Computed values

formula  symmetry  system  method  remark  result
ThAlGeSi  No. 63  -  PBEsol, at 300 K with vibrations  -  volume at 300 K with vibrations by PBEsol 19.91 Å³ per atom
MgCd2ZnTe4  No. 82  -1% biaxial strain in the (001) plane  PBE  -  hole mass (harmonic mean over directions) 0.223 m_e; energy relative to the unstrained cell 1.024 meV/atom; mean in-plane stress, positive in tension -0.434 GPa
SmHfN2Cl  No. 156  -  r2SCAN  -  volume 18 Å³ per atom
Mn2Pd2Al  No. 139  -  r2SCAN  -  largest atomic moment 3.89 μB; magnetisation 0.00 T; size of the spin polarisation at Fermi level 0.0 %; lead of parallel spins over the best other order -271 meV per magnetic atom
Na2GeS3  Pnma  gap: HSE06, wavelength: 589, thickness: 500  r2SCAN with independent particles and HSE06's gap, where absorption reaches 1 per μm  0.43 eV above the gap  photon energy at which absorption reaches 1 per μm 2.25 eV
CoAu2O2  No. 164  -  r2SCAN  -  volume 12 Å³ per atom
lanarkite-type Pb2O(SeO4)  -  -  PBE  -  magnetic moment 0.0 μB per atom
Na2ReTcN4  P-6m2  temperature: 300  Boltzmann equation in PET-MAD (on a structure that the potential relaxed and DFT didn't)  -  mean lattice thermal conductivity at 300 K by the Boltzmann equation in a learned potential 46.30 W/(m K); lattice thermal conductivity in its best direction at 300 K by the Boltzmann equation in a learned potential 66.00 W/(m K); lattice thermal conductivity in its worst direction at 300 K by the Boltzmann equation in a learned potential 6.80 W/(m K); ratio of the best direction's lattice thermal conductivity to the worst's at 300 K by the Boltzmann equation in a learned potential 9.74; mean lattice thermal conductivity with one isotope of each element at 300 K by the Boltzmann equation in a learned potential 47.10 W/(m K); mean width of the phonons, as a share of their frequency, at 300 K by the Boltzmann equation in a learned potential 0.7 %